{"formula": "MgAlAsSe", "sg": "R3m", "xc": "r²SCAN", "electronic permittivity by r2SCAN": 6.17}
{"formula": "(C5H6N5)2Cl2·H2O", "sg": "P2/c", "xc": "r²SCAN", "electronic permittivity by r2SCAN": 2.84}
{"formula": "Ga2Se5", "sg": "C2/m", "xc": "r²SCAN", "electronic permittivity by r2SCAN": 9.46}
{"formula": "ordered GaSb0.125As0.875", "sg": "F-43m", "xc": "r²SCAN", "electronic permittivity by r2SCAN": 12.45}
{"formula": "CsLiZnTe2", "sg": "I-4m2", "xc": "r²SCAN", "electronic permittivity by r2SCAN": 5.51}
{"formula": "Ag3Pb2Cl7", "sg": "Cm", "xc": "r²SCAN", "electronic permittivity by r2SCAN": 4.67}
{"formula": "CaSc2O4", "sg": "Pnma", "xc": "r²SCAN", "electronic permittivity by r2SCAN": 4.21}
{"formula": "K2SnSe3", "sg": "P-1", "xc": "r²SCAN", "electronic permittivity by r2SCAN": 4.31}
{"formula": "Zn3MoN4", "sg": "Pmn21", "xc": "r²SCAN", "electronic permittivity by r2SCAN": 7.06}
{"formula": "SrBi2Te4", "sg": "R-3m", "xc": "r²SCAN", "electronic permittivity by r2SCAN": 13.67}
{"formula": "rock-salt PbTe", "sg": "Fm-3m", "xc": "r²SCAN", "electronic permittivity by r2SCAN": 22.72, "measured": "electronic permittivity = 32.8 (low temperature)"}
{"formula": "Ag15Hg(AsO4)(SO4)3Te4", "sg": "R3", "xc": "r²SCAN", "electronic permittivity by r2SCAN": 7.51}